Computed values

## scandium vanadium oxide ScV₂O₆ (Cm, monoclinic)
r2SCAN+U results
volume: 13 Å³ per atom

## GaSeS (P1, triclinic)
r2SCAN+rVV10 results
energy above hull: 92 meV/atom
cohesive energy: 3.49 eV/atom
density: 4.30 g/cm³

## SrNb4O6 (P4/mmm)
DFT-PBEsol results
density: 6.64 g/cm³
energy above competing phases: 30 meV/atom
states at Fermi level: 0.23 per eV per atom

## MgScCu₄ intermetallic (F4̄3m, cubic), +1% uniaxial strain along [111]
DFT-r2SCAN results
lowest optical phonon at the zone centre (negative if imaginary): 118.2 cm⁻¹

## strontium rhodium antimonide SrRhSb₂ (Cmcm, orthorhombic)
r2SCAN+rVV10 results
states at Fermi level with spin-orbit coupling: 0.50 per eV per atom

## sodium thallium lead bromide NaTlPb₂Br₆ (R3, rhombohedral)
r2SCAN shifted to the HSE06 gap + SOC results
refractive index at long wavelengths: 2.15
electronic permittivity: 4.64
refractive index at 589 nm: 2.34
birefringence at long wavelengths: 0.022
birefringence at 589 nm: 0.027
onset of direct absorption at 1 per μm: 2.40 eV

## Rh₄PdPt₅ intermetallic (P4/mmm, tetragonal)
DFT-r2SCAN results
colour CIELAB (L*): 90
colour CIELAB (a*): 0.00
colour CIELAB (b*): 3
colour CIELAB (C*): 3

## YCo₂Al₃ intermetallic (Cmcm, orthorhombic)
DFT-r2SCAN results
volume: 16 Å³ per atom